When CB electrons in Cd$_2$MgS$_3$ (Cmc2$_1$) is calculated with HSE06 + spin-orbit coupling, the (PF/τ)_max (300 K) is 1.9 ×10¹⁰ W/(m K² s), the (PF/τ)_max (600 K) is 5.3 ×10¹⁰ W/(m K² s) and the (PF/τ)_max (900 K) is 9.4 ×10¹⁰ W/(m K² s).
When electrons in SrSF (Cmce) is calculated with HSE06 + spin-orbit coupling, the (PF/τ)_max (300 K) is 96 ×10¹⁰ W/(m K² s), the (PF/τ)_max (600 K) is 140 ×10¹⁰ W/(m K² s) and the (PF/τ)_max (900 K) is 160 ×10¹⁰ W/(m K² s).
When holes in the valence band of SnHfCa$_2$O$_6$ (P2$_1$/c) is calculated with HSE06 + spin-orbit coupling, the (PF/τ)_max (300 K) is 23 ×10¹⁰ W/(m K² s), the (PF/τ)_max (600 K) is 28 ×10¹⁰ W/(m K² s) and the (PF/τ)_max (900 K) is 28 ×10¹⁰ W/(m K² s).
We ran HSE06 + spin-orbit coupling on holes in RuSi4P4 (P1) and found that its (PF/τ)_max (300 K) is 20 ×10¹⁰ W/(m K² s), its (PF/τ)_max (600 K) is 41 ×10¹⁰ W/(m K² s) and its (PF/τ)_max (900 K) is 58 ×10¹⁰ W/(m K² s).
When conduction electrons in AgCuIn2Te4 (#121) is calculated with r2SCAN + spin-orbit coupling (remark: The undoped crystal's own electrons and holes change the coefficient by 10 μV/K or more up to 10¹⁹ per cm³ at 600 K and up to 10¹⁹ at 900 K, and the second set's often at heavier doping and lower temperature too. Those values hang on the gap, and on giving electrons and holes the same relaxation time. r2SCAN usually makes a gap too narrow. HSE06 gives these bands a gap of 0.52 eV), the (PF/τ)_max (300 K) is 3.6 ×10¹⁰ W/(m K² s), the (PF/τ)_max (600 K) is 12 ×10¹⁰ W/(m K² s) and the (PF/τ)_max (900 K) is 24 ×10¹⁰ W/(m K² s).
When CB electrons in ZrSe$_5$ (Cmcm) is calculated with r2SCAN + spin-orbit coupling (remark: The undoped crystal's own electrons and holes change the coefficient by 10 μV/K or more up to 10¹⁸ per cm³ at 300 K, up to 10¹⁹ at 600 K and up to 10²⁰ at 900 K, and the second set's often at heavier doping and lower temperature too. Those values hang on the gap, and on giving electrons and holes the same relaxation time. r2SCAN usually makes a gap too narrow. HSE06 gives these bands a gap of 0.19 eV), the (PF/τ)_max (300 K) is 18 ×10¹⁰ W/(m K² s), the (PF/τ)_max (600 K) is 46 ×10¹⁰ W/(m K² s) and the (PF/τ)_max (900 K) is 69 ×10¹⁰ W/(m K² s).
When holes in the valence band of Ag$_2$SiTe$_2$Se (Cmc2$_1$) is calculated with HSE06 + spin-orbit coupling, the (PF/τ)_max (300 K) is 5.4 ×10¹⁰ W/(m K² s), the (PF/τ)_max (600 K) is 16 ×10¹⁰ W/(m K² s) and the (PF/τ)_max (900 K) is 28 ×10¹⁰ W/(m K² s).
When CB electrons in Sn$_4$CaTe$_5$ (Immm) is calculated with r2SCAN + spin-orbit coupling (remark: The undoped crystal's own electrons and holes change the coefficient by 10 μV/K or more up to 10¹⁸ per cm³ at 600 K and up to 10¹⁹ at 900 K, and the second set's often at heavier doping and lower temperature too. Those values, of which some even have their sign reversed, hang on the gap, and on giving electrons and holes the same relaxation time. r2SCAN usually makes a gap too narrow. HSE06 gives these bands a gap of 0.40 eV), the maximum power factor divided by relaxation time at 300 K with a Seebeck coefficient magnitude of at least 100 μV/K is 12 ×10¹⁰ W/(m K² s) and the maximum power factor divided by relaxation time at 600 K with a Seebeck coefficient magnitude of at least 100 μV/K is 47 ×10¹⁰ W/(m K² s).
When holes in Hf3Pd4As4 (Pm) is calculated with HSE06 + spin-orbit coupling, the (PF/τ)_max (300 K) is 3.3 ×10¹⁰ W/(m K² s), the (PF/τ)_max (600 K) is 5.8 ×10¹⁰ W/(m K² s) and the (PF/τ)_max (900 K) is 6.5 ×10¹⁰ W/(m K² s).
When electrons in half-Heusler TiIrSb (F-43m) is calculated with r2SCAN + spin-orbit coupling (remark: The undoped crystal's own electrons and holes change the coefficient by 10 μV/K or more up to 10¹⁹ per cm³ at 900 K, and the second set's often at heavier doping and lower temperature too. Those values hang on the gap, and on giving electrons and holes the same relaxation time. HSE06 gives these bands a gap of 1.59 eV), the maximum power factor divided by relaxation time at 300 K with a Seebeck coefficient magnitude of at least 100 μV/K is 11 ×10¹⁰ W/(m K² s).
We ran r2SCAN + spin-orbit coupling on holes in the valence band of Zr$_3$HfO$_8$ (P$\bar{1}$) and found that its (PF/τ)_max (300 K) is 14 ×10¹⁰ W/(m K² s), its (PF/τ)_max (600 K) is 25 ×10¹⁰ W/(m K² s) and its (PF/τ)_max (900 K) is 34 ×10¹⁰ W/(m K² s).
We ran HSE06 + spin-orbit coupling on CB electrons in In$_4$S$_3$ (Pnnm) and found that its maximum power factor divided by relaxation time at 300 K with a Seebeck coefficient magnitude of at least 100 μV/K is 2.4 ×10¹⁰ W/(m K² s) and its maximum power factor divided by relaxation time at 600 K with a Seebeck coefficient magnitude of at least 100 μV/K is 18 ×10¹⁰ W/(m K² s).
When electrons in ZnInAlF6 (Imma) is calculated with r2SCAN + spin-orbit coupling, the (PF/τ)_max (300 K) is 10 ×10¹⁰ W/(m K² s), the (PF/τ)_max (600 K) is 22 ×10¹⁰ W/(m K² s) and the (PF/τ)_max (900 K) is 25 ×10¹⁰ W/(m K² s).
When CB electrons in OsMg$_2$H$_6$ (Fm$\bar{3}$m) is calculated with r2SCAN + spin-orbit coupling, the (PF/τ)_max (300 K) is 20 ×10¹⁰ W/(m K² s), the (PF/τ)_max (600 K) is 47 ×10¹⁰ W/(m K² s) and the (PF/τ)_max (900 K) is 80 ×10¹⁰ W/(m K² s).
We ran HSE06 + spin-orbit coupling on electrons in Sr6ZrO8 (Fm-3m) and found that its maximum power factor divided by relaxation time at 300 K with a Seebeck coefficient magnitude of at least 100 μV/K is 11 ×10¹⁰ W/(m K² s).
When electrons in CsAgCl2 (P4/nmm) is calculated with HSE06 + spin-orbit coupling, the (PF/τ)_max (300 K) is 2.5 ×10¹⁰ W/(m K² s), the (PF/τ)_max (600 K) is 6.8 ×10¹⁰ W/(m K² s) and the (PF/τ)_max (900 K) is 12 ×10¹⁰ W/(m K² s).
When CB electrons in Zn$_3$CaO$_4$ (Amm2) is calculated with HSE06 + spin-orbit coupling, the (PF/τ)_max (300 K) is 2.2 ×10¹⁰ W/(m K² s), the (PF/τ)_max (600 K) is 6.1 ×10¹⁰ W/(m K² s) and the (PF/τ)_max (900 K) is 11 ×10¹⁰ W/(m K² s).
When holes in Ba2GeS4 (P21/m) is calculated with r2SCAN + spin-orbit coupling, the (PF/τ)_max (300 K) is 12 ×10¹⁰ W/(m K² s), the (PF/τ)_max (600 K) is 25 ×10¹⁰ W/(m K² s) and the (PF/τ)_max (900 K) is 34 ×10¹⁰ W/(m K² s).
When holes in the valence band of HfAl$_2$O$_5$ (Cmcm) is calculated with r2SCAN + spin-orbit coupling, the (PF/τ)_max (300 K) is 15 ×10¹⁰ W/(m K² s), the (PF/τ)_max (600 K) is 28 ×10¹⁰ W/(m K² s) and the (PF/τ)_max (900 K) is 34 ×10¹⁰ W/(m K² s).
We ran r2SCAN + spin-orbit coupling on electrons in Cu3SbS4 (Pmn21) (remark: The undoped crystal's own electrons and holes change the coefficient by 10 μV/K or more up to 10¹⁹ per cm³ at 300 K, up to 10²⁰ at 600 K and up to 10²¹ at 900 K, and the second set's often at heavier doping and lower temperature too. Those values hang on the gap, and on giving electrons and holes the same relaxation time. r2SCAN usually makes a gap too narrow. HSE06 gives these bands a gap of 0.49 eV) and found that its (PF/τ)_max (300 K) is 11 ×10¹⁰ W/(m K² s), its (PF/τ)_max (600 K) is 22 ×10¹⁰ W/(m K² s) and its (PF/τ)_max (900 K) is 22 ×10¹⁰ W/(m K² s).
We ran HSE06 + spin-orbit coupling on CB electrons in Cd$_2$Ge$_2$AsP$_3$ (C2) and found that its (PF/τ)_max (300 K) is 9.0 ×10¹⁰ W/(m K² s), its (PF/τ)_max (600 K) is 34 ×10¹⁰ W/(m K² s) and its (PF/τ)_max (900 K) is 67 ×10¹⁰ W/(m K² s).
We ran HSE06 + spin-orbit coupling on CB electrons in BiCs$_3$ (Fm$\bar{3}$m) and found that its (PF/τ)_max (300 K) is 1.4 ×10¹⁰ W/(m K² s), its (PF/τ)_max (600 K) is 4.3 ×10¹⁰ W/(m K² s) and its (PF/τ)_max (900 K) is 11 ×10¹⁰ W/(m K² s).
We ran HSE06 + spin-orbit coupling on holes in the valence band of TiCuAgTe$_3$ (C2/m) and found that its (PF/τ)_max (300 K) is 9.4 ×10¹⁰ W/(m K² s), its (PF/τ)_max (600 K) is 19 ×10¹⁰ W/(m K² s) and its (PF/τ)_max (900 K) is 29 ×10¹⁰ W/(m K² s).
When CB electrons in InCd$_2$CuS$_4$ (I$\bar{4}$2m) is calculated with HSE06 + spin-orbit coupling, the (PF/τ)_max (300 K) is 1.6 ×10¹⁰ W/(m K² s), the (PF/τ)_max (600 K) is 4.3 ×10¹⁰ W/(m K² s) and the (PF/τ)_max (900 K) is 7.7 ×10¹⁰ W/(m K² s).